With hybrid DFT (HSE06), we obtain for a Cs vacancy in perovskite CsCaF3 (remark: further charges may be stable) an ε(0/-) − E_v of 0.63 eV and an E_c − ε(0/-) of 8.61 eV. Calculations on Al on Zr's site in monoclinic ZrO2 (space group P21/c) with DD-RSH-CAM yield an ε(+/-) − E_v of 2.03 eV and an E_c − ε(+/-) of 4.24 eV. Calculations on a Cu atom occupying a Mg lattice site in Sr2MgH6 (space group P-3m1, #164) with r2SCAN with HSE06 band edges (remark: further charges may be stable) yield an ε(3+/2+) − E_v of 0.74 eV, an E_c − ε(3+/2+) of 2.98 eV, an ε(2+/+) − E_v of 0.81 eV, an E_c − ε(2+/+) of 2.91 eV, an ε(+/-) − E_v of 2.00 eV and an E_c − ε(+/-) of 1.72 eV. With DFT (r2SCAN), we obtain for a Ga atom occupying a Cd lattice site complexed with a Cl atom occupying a Te lattice site in sphalerite-type CdTe an ε(2+/0) − E_v of 0.68 eV.